crystal & space group & method & remark & result \\
\hline
Ba$_2$CrS$_4$ & Pnma, #62 & r2SCAN+rVV10 & - & volume of the unit cell (Z = 4) 729.7 Å³ \\
Co$_2$N & Pbcn, #60 & r2SCAN+rVV10 & - & volume of the unit cell 105.4 Å³; number of atoms in the cell 12 \\
rhombohedral SrRuF6 & R-3m & r²SCAN & - & volume of the unit cell (hexagonal axes, Z = 3) 317.5 Å³; volume per atom 13.23 Å³ \\
Li$_3$YSc$_2$S$_3$Te$_3$ & P31m, #157 & r²SCAN & - & volume of the unit cell (Z = 1) 298.0 Å³; volume per atom 24.84 Å³ \\
SiP$_2$O$_7$ & P6$_3$/m, #176 & r²SCAN & - & volume of the unit cell (20 atoms) 232.0 Å³; volume per atom 11.60 Å³ \\
Ca2AgGa & P4/mmm & optB88-vdW & - & volume of the unit cell 98.85 Å³; number of atoms in the cell 4 \\
WRh3 & P63/mmc & r²SCAN & - & volume of the unit cell (8 atoms) 112.3 Å³ \\
Sr$_2$IrPt$_3$Sb$_4$ & P$\bar{4}$m2, #115 & r²SCAN & - & volume of the unit cell 231.6 Å³; number of atoms in the cell 10 \\
ZrNiSi & Pnma, #62 & r2SCAN+rVV10 & - & volume of the unit cell 177.0 Å³; number of atoms in the cell 12 \\
CdGaAsTe & R3m, #160 & HSE06 & - & volume of the unit cell (hexagonal axes) 342.1 Å³; number of formula units Z 3 \\
La$_3$Ag$_2$Zn & P4/mmm, #123 & r2SCAN+SOC & - & volume of the unit cell (Z = 1) 163.6 Å³ \\
BeAs$_2$ & C2/c, #15 & PET-OMAD-S (machine-learned potential) & - & volume of the unit cell 897.9 Å³; number of formula units Z 16; volume per atom 18.71 Å³ \\
Cd$_2$STe & R3m, #160 & Stillinger-Weber (force field) & - & volume of the unit cell (hexagonal axes) 699.1 Å³; number of formula units Z 6; volume per atom 29.13 Å³ \\
Cd$_3$MgZn$_4$S$_5$Se$_3$ & Cm, #8 & GGA-PBE & - & volume of the unit cell (32 atoms) 765.9 Å³ \\
Ba$_2$ZnAsSb & P2$_1$/m, #11 & LDA & - & volume of the unit cell 325.1 Å³; number of formula units Z 2 \\
CaMgO2 & P4/nmm & LDA & - & volume of the unit cell 98.09 Å³; number of atoms in the cell 8 \\
Na$_2$SnZrSe$_2$S$_2$ & P2/m, #10 & AM05 & - & volume of the unit cell (8 atoms) 185.7 Å³ \\
CsNa2Au3Sb2 & R-3m & r²SCAN & - & volume of the unit cell (hexagonal axes) 688.3 Å³; number of formula units Z 3; volume per atom 28.68 Å³ \\
Co$_8$Ge & C2/m, #12 & r²SCAN & - & volume of the unit cell 402.1 Å³; number of formula units Z 4 \\
In$_3$Sn$_3$Se$_8$ & R$\bar{3}$m, #166 & r2SCAN+rVV10 & - & volume of the unit cell (hexagonal axes) 1193 Å³; number of atoms in the cell 42 \\
ZnSeO$_3$ & Pbca, #61 & MS2 & - & volume of the unit cell (Z = 8) 541.2 Å³ \\
α-Ti & P6$_3$/mmc, #194 & revTPSS & - & volume of the unit cell 33.92 Å³; number of atoms in the cell 2 \\
NaAlTe2 & C2/c & r²SCAN & - & volume of the unit cell (Z = 4) 501.4 Å³ \\
AlB2-type TaB$_2$ & P6/mmm, #191 & rMS-RPBEl & - & volume of the unit cell (3 atoms) 27.50 Å³ \\
Na$_2$ClI & R$\bar{3}$m, #166 & LDA & - & volume of the unit cell (hexagonal axes) 304.6 Å³; number of formula units Z 3; volume per atom 25.38 Å³ \\
Li$_2$Mo$_3$Ir$_{15}$ & C2/m, #12 & GGA-PBEsol & - & volume of the unit cell 1667 Å³; number of atoms in the cell 120 \\
Co4NiSi10 & R-3m & PET-OMAD-S (machine-learned potential) & - & volume of the unit cell (hexagonal axes) 565.2 Å³; number of atoms in the cell 45; volume per atom 12.56 Å³ \\
FeCo3B4 & Cmc21 & PET-OMat-S (machine-learned potential) & - & volume of the unit cell 249.3 Å³; number of atoms in the cell 32; volume per atom 7.790 Å³ \\
LuRh$_2$As$_2$ & P4/nmm, #129 & MACE-MPA-0 (machine-learned potential) & doubtful: it relaxed to a cell whose proportions differ from the given one's by over 8% & volume of the unit cell (10 atoms) 178.4 Å³ \\
Si$_3$C$_2$ & Cm, #8 & MEAM (force field) & doubtful: it relaxed to a cell whose proportions differ from the given one's by over 8% & volume of the unit cell 237.8 Å³; number of formula units Z 4 \\
ZrIn$_3$N$_4$ & Pm$\bar{3}$m, #221 & r²SCAN & - & volume of the unit cell (8 atoms) 102.7 Å³ \\
PdO$_2$ & Pa$\bar{3}$, #205 & LDA & - & volume of the unit cell (12 atoms) 126.0 Å³ \\